1. Ga2 In1 P4 Ti1 (P-42m): PET-OMat-S (machine-learned potential) Voigt–Reuss–Hill shear modulus 25.64 GPa, aggregate Young's modulus Y (VRH) 68.13 GPa, C11 86.08 GPa, C12 50.55 GPa, C13 56.62 GPa, C33 99.74 GPa